DFT results

compound, space group, functional, result
Rb2WS4, No. 40, r2SCAN+rVV10, volume of the unit cell (28 atoms) 901.9 Å³
MgIn2S4, No. 166, LDA, "volume of the unit cell (hexagonal axes, Z = 3) 483.6 Å³"
ScInN2, No. 10, r2SCAN, volume of the unit cell 144.1 Å³; number of formula units Z 3; volume per atom 12.01 Å³
MoTiC2, No. 187, SevenNet-0 (machine-learned potential), volume of the unit cell (4 atoms) 48.72 Å³; volume per atom 12.18 Å³
Ag2InSn, No. 11, LDA, volume of the unit cell 162.8 Å³; number of formula units Z 2
MgCd2O3, No. 8, PBE, volume of the unit cell 366.7 Å³; number of atoms in the cell 24; volume per atom 15.28 Å³
La2Ni2GeP, No. 187, r2SCAN, volume of the unit cell (Z = 1) 121.1 Å³
V2Fe3Al, No. 123, r2SCAN+rVV10, volume of the unit cell 69.21 Å³; number of formula units Z 1